Computed values

[r²SCAN+rVV10] RhGdBr6 (C2, monoclinic): effective mass of holes at 16° to the ab-plane normal = 1.4 m₀, hole effective mass at 16 degrees from the crystallographic a direction = 2.1 m₀, m*_h,b = 24 m₀
[r²SCAN+rVV10] C2H4LiNaO5 (P-1): effective mass of holes at 5° to the b-axis = 12 m₀, hole mass along an axis tilted 14° from [101] = 33 m₀, hole mass along an axis tilted 24° from [10−1] = 48 m₀
[r²SCAN+rVV10] C12H12Cl2N2Zn (P2_1/m, monoclinic): m*_h,b = 1.8 m₀, hole effective mass at 6 degrees from the crystallographic a direction = 4.3 m₀, effective mass of holes at 6° to the ab-plane normal = 27 m₀
[r2SCAN meta-GGA] Sr2AsO4Br (Pbcm, orthorhombic): m*_h,b = 0.64 m₀, effective hole mass along the crystallographic c axis = 49 m₀
[r²SCAN+U+rVV10] Ti3SeCl7 (P3, trigonal): m_h (∥ ab) = 5.0 m₀, effective hole mass along the crystallographic c axis = 31 m₀
[r2SCAN meta-GGA] VCr2S4 (Cm, monoclinic): m*_h,b = 1.9 m₀, hole mass 3° off the bc-plane normal = 2.9 m₀, m_h* (3° from c) = 3.2 m₀
[r²SCAN+rVV10] C16H12N2O4S (P-1, triclinic): hole mass along an axis tilted 4° from [01−1] = 3.3 m₀, hole mass along an axis tilted 12° from [111] = 4.6 m₀, hole effective mass at 8 degrees from the crystallographic a direction = 6.7 m₀
[r2SCAN meta-GGA] MoBa3N4 (Pbca, orthorhombic): effective hole mass along the crystallographic c axis = 6.7 m₀, effective mass of holes in the a direction = 12 m₀, m*_h,b = 15 m₀
[r²SCAN+rVV10] PbKAsCl6 (P312, trigonal): m_h (∥ ab) = 3.8 m₀, effective hole mass along the crystallographic c axis = 2.3 m₀
[r²SCAN+U] Mo3Ca2O8 (P6_3mc, hexagonal): m_h (∥ ab) = 9.6 m₀
[r²SCAN+rVV10] Tl2BeSnS4 (I-4): m_h (∥ ab) = 0.54 m₀, effective hole mass along the crystallographic c axis = 0.65 m₀
[r²SCAN+rVV10] NpSr2Cs3Se6 (C2/m, monoclinic): effective mass of holes in the a direction = 2.0 m₀
[r2SCAN meta-GGA] Cd2PO5H (P-1, triclinic): hole mass along an axis tilted 5° from [1−11] = 2.0 m₀, effective mass of holes at 22° to the b-axis = 3.7 m₀, hole mass along an axis tilted 13° from [10−1] = 20 m₀
[r²SCAN+U] CsAgFeF6 (Pnma): effective hole mass along the crystallographic c axis = 22 m₀
[r²SCAN+rVV10] Rb2La2NpS6 (C2/m): m*_h,b = 3.6 m₀, effective mass of holes in the a direction = 5.3 m₀
[r2SCAN meta-GGA] LiBaLaS3 (Pnma): effective mass of holes in the a direction = 1.1 m₀, effective hole mass along the crystallographic c axis = 1.4 m₀, m*_h,b = 1.8 m₀
[r2SCAN meta-GGA] Sr2InTiS5 (Cmc21): effective mass of holes in the a direction = 3.2 m₀
[r2SCAN meta-GGA] NpOF (Pmmn): m*_h,b = 9.6 m₀, effective mass of holes in the a direction = 49 m₀
[r²SCAN+U] Na2CeCO7P (P2_1/m, monoclinic): effective mass of holes in the a direction = 21 m₀
[r²SCAN+U] Ba2Mo3O10 (C2/m): m*_h,b = 0.85 m₀, effective mass of holes in the a direction = 12 m₀
[r2SCAN meta-GGA] La3Y13O24 (C2): m*_h,b = 3.5 m₀, hole effective mass at 13 degrees from the crystallographic a direction = 3.7 m₀, effective mass of holes at 13° to the ab-plane normal = 8.3 m₀
[r²SCAN+U+rVV10] CoCl2·6H2O (C2/m, monoclinic): m*_h,b = 9.6 m₀, hole mass 13° off the bc-plane normal = 48 m₀
[r²SCAN+U] Bi2NiAlO6 (R3): m_h (∥ ab) = 7.5 m₀, effective hole mass along the crystallographic c axis = 1.8 m₀
[r²SCAN+U] UMnBaO6 (P312, trigonal): m_h (∥ ab) = 5.7 m₀, effective hole mass along the crystallographic c axis = 5.1 m₀
[r2SCAN meta-GGA] BiY2Rb2O6 (C2/m, monoclinic): m*_h,b = 3.5 m₀, hole effective mass at 4 degrees from the crystallographic a direction = 4.8 m₀, effective mass of holes at 4° to the ab-plane normal = 28 m₀
[r²SCAN+rVV10] C8H10CdClN5O2S2 (P2_1, monoclinic): m*_h,b = 3.4 m₀, m_h* (15° from c) = 6.2 m₀, hole mass 15° off the bc-plane normal = 20 m₀
[r2SCAN meta-GGA] AgCrTiS4 (P2): hole mass 7° off the bc-plane normal = 0.22 m₀, m_h* (7° from c) = 0.72 m₀, m*_h,b = 0.87 m₀
[r²SCAN+rVV10] PuBr3Cl (Imma, orthorhombic): m*_h,b = 3.5 m₀, effective hole mass along the crystallographic c axis = 7.0 m₀, effective mass of holes in the a direction = 11 m₀
[r²SCAN+rVV10] PbAg4Cl6 (Cm, monoclinic): effective mass of holes in the a direction = 0.90 m₀, m*_h,b = 27 m₀
[r²SCAN+rVV10] ReCs4O5 (I4, tetragonal): m_h (∥ ab) = 5.3 m₀, effective hole mass along the crystallographic c axis = 24 m₀
[r²SCAN+rVV10] PdGeTeS2 (C2/m, monoclinic): hole mass 3° off the bc-plane normal = 0.43 m₀, m*_h,b = 1.5 m₀, m_h* (3° from c) = 2.8 m₀
[r²SCAN+rVV10] C14H18N2S6 (P-1, triclinic): hole mass along an axis tilted 13° from [110] = 1.6 m₀, hole mass along an axis tilted 14° from [1−10] = 6.8 m₀